First-principles data

formula, symmetry, case, theory, result
Al5Ni4Co, "P3m1, no. 156", P = 2 GPa, PBEsol+DMFT, largest lasting moment of a d shell in the paramagnet 0.520 μB; largest instantaneous moment of a d shell 1.499 μB; mass enhancement of the quasiparticles 1.565
In2ZnO4, "Pnma, no. 62", -, HSE06, electronic permittivity 4.01; refractive index 2.00; birefringence 0.029; reflectance below the gap 0.112; electronic polarisability 10.8 Å³ per formula unit
Sn2GeF8, "C2/m, no. 12", -, r2SCAN+rVV10, electron mass within layers 0.67 m_e; electron density of states mass 1.7 m_e; effective density of conduction states at 300 K 5.8e+19 per cm³; distance to the next conduction band 0.90 eV; hole mass 3.0 m_e; hole mass within layers 3.0 m_e
MgCdGe2P4, I-4, "(001) surface, ending in half a plane of CdGe over 2 P, from the bulk band edges", HSE06, surface ionization energy 5.07 eV
ScInZn2Rh2O8, C2/m, -, vdW-DF2, volume 12.7 Å³/atom
bilayer with hafnium disulfide on top of PtSeS, -, -, HSE06 with r2SCAN's spin-orbit shift, calculated lower sheet's gap 2.11 eV; calculated upper sheet's gap 2.01 eV
BaTiTeO6, P312, electrons, HSE06 + SOC, Seebeck coefficient at 900 K (doping 1e+18 per cm³) -651 μV/K; Seebeck coefficient at 900 K (doping 1e+19 per cm³) -453 μV/K; Seebeck coefficient at 900 K (doping 1e+20 per cm³) -260 μV/K; Seebeck coefficient at 900 K (doping 1e+21 per cm³) -91 μV/K
Ni2HfAs2, "P-3m1, no. 164", "(11-20) surface plane, 5.9 Å thick layer", r2SCAN, density of states within about 0.2 eV of the Fermi level 0.604 states/eV per atom